DFT results

BaW₂TeO₉ (No. 4), at 600 K
functional: DFT (r2SCAN)
cutoff frequency for 50% of the phonon heat transport in 100 nm grains: 42 cm-1
cutoff frequency for 90% of the phonon heat transport in 100 nm grains: 392 cm-1

NiAs-type BaO (No. 194), K_Ba
functional: r2SCAN with HSE06 band edges
(0/−1) acceptor level below the conduction band: 3.37 eV

Sr₃MoO₆ (No. 14), hole self-trapping
functional: DFT (r2SCAN)
level energy relative to the VBM (E − E_VBM): 2.45 eV
hopping energy barrier E_hop: 0.39 eV

delafossite CuTaN₂, no spin
functional: DFT (r2SCAN)
ρ: 9.15 g/cm3
crystal binding energy relative to isolated atoms: 6.06 eV per atom

Mg5Rh (C2/m)
functional: DFT (r2SCAN)
wavelength at the reflectance minimum: 620 nm
dip reflectance: 63 %

Fm-3m CaO(100) on Fd-3m Ge(111)
functional: r2SCAN+rVV10 with HSE06 band edges
hole barrier from CaO into Ge: -3.51 eV
electron barrier from Ge into CaO: 1.13 eV

Mn₆SbO₁₂ (No. 148)
functional: r2SCAN+U
absolute value of the spin moment μ_S at the Mn site (SOC included): 3.32 Bohr magnetons
total spin magnetic moment with spin-orbit coupling: 22.99 μB per formula unit

LaTe₀.₂₃₃Bi₀.₇₆₇ (No. 225), chemically disordered alloy
functional: r2SCAN+rVV10
volume per atom: 35.7 A^3/atom

Sr5InGa2 (I4/mcm)
functional: DFT (r2SCAN)
on-site magnetic moment m_In: -0.17 Bohr magnetons

V6AlAs (Pm-3)
functional: DFT (r2SCAN)
reflectivity at 450 nm: 60 %
reflectivity at 550 nm: 58 %
reflectivity at 633 nm: 61 %
reflectivity at 650 nm: 61 %

V₂CuGa (No. 47)
functional: DFT (r2SCAN)
optical dielectric constant (real part, 633 nm): 13
imaginary part of the dielectric constant at a wavelength of 633 nm: 26

ordered Mg₀.₅Zn₀.₅S(110) surface (No. 122)
functional: DFT (r2SCAN)
surface energy σ: 0.61 J m-2

Y3Tl (Pm-3m), -1.5% biaxial strain in the (111) plane
functional: TPSS
volume per atom: 27.7 A^3/atom

K2Ge2H4ICl (Pm)
functional: DFT (PBEsol)
heat of formation: -0.45 eV per atom

Pr₂Zn₆Ge₃(112̄1) surface (No. 189), Zn termination above Ge
functional: DFT (r2SCAN)
WF: 4.33 eV

WTiO₄(001) surface (No. 4), 5.1 Å film
functional: hybrid DFT (HSE06)
CBM depth below vacuum: 5.55 eV

LaRhSn (No. 189)
functional: DFT (r2SCAN)
a-axis resistivity at 300 K: 130 μΩ-cm
c-axis resistivity at 300 K: 93 μΩ-cm

Sc₆AgC₃ (No. 11)
functional: DFT (r2SCAN)
volume per atom: 17.0 A^3/atom

NaPF₆ (No. 225), electrons as charge carriers
functional: r2SCAN with spin–orbit coupling
S at carrier concentration 1e+18 cm⁻³ and T = 900 K: -581 μV K⁻¹
S at carrier concentration 1e+19 cm⁻³ and T = 900 K: -384 μV K⁻¹
S at carrier concentration 1e+20 cm⁻³ and T = 900 K: -195 μV K⁻¹

Y4Zr3O12 (P-1), Zr vacancy, site 2i at 0.15 0.6 0.33, in the growth that favours it most
functional: r2SCAN with HSE06 band edges
formation energy at the VBM for charge state +4: 1.95 eV
formation energy at the VBM for charge state +3: 2.55 eV
formation energy at the VBM for charge state +1: 4.53 eV
formation energy at the VBM for charge state 0: 6.06 eV
formation energy at the VBM for charge state -1: 8.05 eV
formation energy at the VBM for charge state -3: 12.14 eV

Ag(NO₃)₂ (No. 15)
functional: r2SCAN+rVV10 shifted to the HSE06 gap
n (E ∥ b, λ = 589 nm): 1.65
n(589 nm) at 6° from the a axis: 1.38
refractive index at 589 nm nearly normal to the ab plane: 1.31

CaLaRh₄In₂ (No. 187)
functional: DFT (r2SCAN)
C_abs/V of a small sphere in water (400–700 nm): 17 μm²/μm³
C_abs/V of a small sphere in water (700–1350 nm): 5.2 μm²/μm³

TiMoS₃Se (No. 156), +2.25% uniaxial strain along [11-20], other dimensions held
functional: rVV10
min. optical phonon freq. at Γ (imag. as negative): 24.87 cm-1

TaNbSnC (No. 194)
functional: DFT (r2SCAN)
volume per atom: 16.3 A^3/atom

La14InAl (P4/mmm)
functional: DFT (r2SCAN)
heat of formation: -0.13 eV per atom

CH₃O₃ (No. 14)
functional: r2SCAN+rVV10
mean Bader basin volume V_Bader of C: 4.5 Å³
mean Bader basin volume V_Bader of H: 1.5 Å³
mean Bader basin volume V_Bader of O: 16.1 Å³

In₆AlAs₆Sb (No. 160), at 4 GPa
functional: HISS+SOC
computed E_gap: 0.31 eV

AlGeTaO₆ (No. 102)
functional: DFT (r2SCAN)
K_0: 246 GPa

Y₂NbNi₉ (No. 123)
functional: DFT (r2SCAN)
mean Bader basin volume V_Bader of Y: 12.7 Å³
mean Bader basin volume V_Bader of Nb: 12.4 Å³
mean Bader basin volume V_Bader of Ni: 13.5 Å³

K₂BeO₂ (No. 14)
functional: DFT (r2SCAN)
static dielectric constant: 7.8

C23H28N2O5 (C2)
functional: r2SCAN+rVV10 shifted to the HSE06 gap
absorption threshold for vertical transitions at α = 1 μm⁻¹: 5.22 eV
computed absorption threshold measured from the band-gap energy: 0.41 eV
absorption threshold for vertical transitions at α = 10 μm⁻¹: 5.35 eV
absorption coefficient at 589 nm from direct transitions: 0.00 per μm
η_max of an ideal 0.5 μm thick solar cell (direct transitions only): 0.0 %

Mn₃Pd₁₂Cd (No. 123)
functional: DFT (r2SCAN)
shear modulus G: 50 GPa
Young's modulus: 136 GPa